Compound & Space group & Method & Result \\
\hline
MgBaPH & P6$_{3}$mc & r2SCAN & unit cell volume (Z = 2) 185.2 Å³; volume per atom 23.15 Å³ \\
Sb$_{2}$TeSe$_{2}$ & R3m & r2SCAN+rVV10 & unit cell volume (hexagonal axes, 15 atoms) 435.5 Å³ \\